1. Ca8Zn6AlCd (space group Cmmm): PBEsol cell volume V 775.8 Å³, number of atoms in the cell 32
2. MgHf2Ir3 (space group P4/mmm): r2SCAN conventional cell volume (6 atoms) 99.92 Å³, volume per atom 16.65 Å³
3. Rb16CoFe15F48 (space group Fmmm): r²SCAN+U cell volume V (Z = 4) 4653 Å³
4. BNbO4 (space group I41/amd): PET-MAD-S 1.6 (machine-learned potential) volume of the unit cell 212.6 Å³, number of formula units Z 4, volume per atom 8.860 Å³
5. Fe5NiPt6 (space group Cmmm): r2SCAN cell volume V 331.7 Å³, number of atoms in the cell 24
6. LaLuN2 (space group P4/mmm): MACE-MPA-0 (machine-learned potential) unit cell volume 64.85 Å³, number of atoms in the cell 4
7. SnGe6Si (space group P3m1): PBEsol cell volume V 190.4 Å³, number of atoms in the cell 8
8. Mg2IrSi2 (space group P4/mbm): r2SCAN cell volume V 160.7 Å³, number of atoms in the cell 10
9. PbClI (space group Pnma): optB88-vdW unit cell volume 364.8 Å³, number of atoms in the cell 12
10. Sc3Al2GaN6 (space group Pmm2): MACE-MPA-0 (machine-learned potential) unit cell volume 123.1 Å³, number of atoms in the cell 12, volume per atom 10.26 Å³
11. NiBe2 (space group Fddd): r2SCAN unit cell volume (Z = 8) 203.8 Å³
12. LiPbSb (space group F-43m): HSE06 unit-cell volume 378.4 Å³, number of atoms in the cell 12
13. Hf2TiS6 (space group P-3m1): r²SCAN+D4 cell volume (Z = 1) 195.5 Å³
14. TiMo2S2Se4 (space group P3m1): GFN1-xTB (tight binding) (remark: doubtful: it relaxed to a cell whose proportions differ from the given one's by over 8%) unit cell volume (9 atoms) 175.0 Å³
15. L12 YbAl3: r2SCAN cell volume V (4 atoms) 73.96 Å³
16. BaAu2Ge2 (space group I4/mmm): PBEsol unit cell volume 221.5 Å³, number of atoms in the cell 10, volume per atom 22.15 Å³
17. Rb2S2 (space group P-62m): r²SCAN+rVV10 cell volume (12 atoms) 406.2 Å³
18. AuSbF2Br2 (space group P4mm): PBE+D3(BJ) cell volume 128.6 Å³, number of atoms in the cell 6
19. Mg3LuAl2N3O3 (space group C2/m): SevenNet-0 (machine-learned potential) volume of the unit cell (24 atoms) 244.1 Å³
20. BaSmGe2 (space group Cmcm): PET-OMat-S (machine-learned potential) volume of the unit cell (16 atoms) 464.9 Å³
21. GaBSi4As2 (space group I-4): PBEsol conventional cell volume (Z = 2) 298.4 Å³
22. ZnWO3 (space group R-3c): PBEsol conventional cell volume (hexagonal axes, 30 atoms) 315.0 Å³
23. Mg4CuO5 (space group R-3m): PBE volume of the conventional unit cell (hexagonal axes) 290.0 Å³, number of formula units Z 3
24. SrLa (space group P-3): r2SCAN conventional cell volume (24 atoms) 1132 Å³